r²SCAN gives YZnAl₂ intermetallic (Cmcm, orthorhombic) an ωp of 4.01 eV, a root mean square (RMS) electron velocity on the Fermi surface of 4.53 ×10⁵ m/s, a resistivity–mean free path product (ρλ) of 15.1 ×10⁻¹⁶ Ω m², a minimum unscreened plasma frequency of 3.86 eV, a maximum Drude plasma frequency of 4.26 eV and a ρ × λ (best axis) of 14.0 ×10⁻¹⁶ Ω m².
r²SCAN gives Mg₃Ga intermetallic (Pm3̄m, cubic) an ωp of 7.77 eV, a root mean square (RMS) electron velocity on the Fermi surface of 11.2 ×10⁵ m/s and a resistivity–mean free path product (ρλ) of 9.36 ×10⁻¹⁶ Ω m².
r²SCAN predicts that Mg₄Au₂Ga₅ intermetallic (P2/m, monoclinic) has an ωp of 6.27 eV, a root mean square (RMS) electron velocity on the Fermi surface of 9.50 ×10⁵ m/s, a resistivity–mean free path product (ρλ) of 12.8 ×10⁻¹⁶ Ω m², a minimum unscreened plasma frequency of 5.38 eV, a maximum Drude plasma frequency of 7.38 eV and a ρ × λ (best axis) of 9.89 ×10⁻¹⁶ Ω m².
r²SCAN gives La₈Al₂Sn intermetallic (Immm, orthorhombic) an ωp of 2.31 eV, a root mean square (RMS) electron velocity on the Fermi surface of 2.49 ×10⁵ m/s, a resistivity–mean free path product (ρλ) of 25.2 ×10⁻¹⁶ Ω m², a minimum unscreened plasma frequency of 2.27 eV, a maximum Drude plasma frequency of 2.34 eV and a ρ × λ (best axis) of 24.8 ×10⁻¹⁶ Ω m².
r²SCAN predicts that Sc₄Ru₂CuSn intermetallic (R3̄m, rhombohedral) has an ωp of 3.63 eV, a root mean square (RMS) electron velocity on the Fermi surface of 3.96 ×10⁵ m/s, a resistivity–mean free path product (ρλ) of 16.4 ×10⁻¹⁶ Ω m², a minimum unscreened plasma frequency of 3.62 eV, a maximum Drude plasma frequency of 3.64 eV and a ρ × λ (best axis) of 16.3 ×10⁻¹⁶ Ω m².
r²SCAN gives Li₃Ag₄Zn₂ intermetallic (P3̄m1, trigonal) an ωp of 7.38 eV, a root mean square (RMS) electron velocity on the Fermi surface of 10.5 ×10⁵ m/s, a resistivity–mean free path product (ρλ) of 9.95 ×10⁻¹⁶ Ω m², a minimum unscreened plasma frequency of 6.13 eV, a maximum Drude plasma frequency of 7.94 eV and a ρ × λ (best axis) of 8.70 ×10⁻¹⁶ Ω m².
r²SCAN predicts that Y₂MgIn₉ intermetallic (P4/mmm, tetragonal) has an ωp of 5.90 eV, a root mean square (RMS) electron velocity on the Fermi surface of 8.66 ×10⁵ m/s, a resistivity–mean free path product (ρλ) of 12.9 ×10⁻¹⁶ Ω m², a minimum unscreened plasma frequency of 5.73 eV, a maximum Drude plasma frequency of 5.98 eV and a ρ × λ (best axis) of 12.9 ×10⁻¹⁶ Ω m².
r²SCAN predicts that MgPd₂Zn₂ intermetallic (P4/mbm, tetragonal) has an ωp of 6.20 eV, a root mean square (RMS) electron velocity on the Fermi surface of 8.14 ×10⁵ m/s, a resistivity–mean free path product (ρλ) of 11.8 ×10⁻¹⁶ Ω m², a minimum unscreened plasma frequency of 5.48 eV, a maximum Drude plasma frequency of 6.53 eV and a ρ × λ (best axis) of 11.8 ×10⁻¹⁶ Ω m².
r²SCAN gives LaMgGa₄ intermetallic (P6/mmm, hexagonal) an ωp of 4.66 eV, a root mean square (RMS) electron velocity on the Fermi surface of 7.67 ×10⁵ m/s, a resistivity–mean free path product (ρλ) of 18.6 ×10⁻¹⁶ Ω m², a minimum unscreened plasma frequency of 2.65 eV, a maximum Drude plasma frequency of 5.39 eV and a ρ × λ (best axis) of 14.2 ×10⁻¹⁶ Ω m².
r²SCAN predicts that manganese copper aluminum carbide (Mn₄CuAlC₂) (P6̄m2, hexagonal) has an ωp of 1.71 eV, a root mean square (RMS) electron velocity on the Fermi surface of 2.36 ×10⁵ m/s, a resistivity–mean free path product (ρλ) of 42.6 ×10⁻¹⁶ Ω m², a minimum unscreened plasma frequency of 1.18 eV, a maximum Drude plasma frequency of 1.92 eV and a ρ × λ (best axis) of 32.8 ×10⁻¹⁶ Ω m².
r²SCAN gives Au₂ZnGa₂ intermetallic (P6₃/mmc, hexagonal) an ωp of 6.64 eV, a root mean square (RMS) electron velocity on the Fermi surface of 9.84 ×10⁵ m/s, a resistivity–mean free path product (ρλ) of 11.6 ×10⁻¹⁶ Ω m², a minimum unscreened plasma frequency of 5.64 eV, a maximum Drude plasma frequency of 7.08 eV and a ρ × λ (best axis) of 10.6 ×10⁻¹⁶ Ω m².
r²SCAN predicts that CaCu₃Al₂ intermetallic (Cmmm, orthorhombic) has an ωp of 5.73 eV, a root mean square (RMS) electron velocity on the Fermi surface of 7.34 ×10⁵ m/s, a resistivity–mean free path product (ρλ) of 11.9 ×10⁻¹⁶ Ω m², a minimum unscreened plasma frequency of 5.27 eV, a maximum Drude plasma frequency of 6.50 eV and a ρ × λ (best axis) of 9.39 ×10⁻¹⁶ Ω m².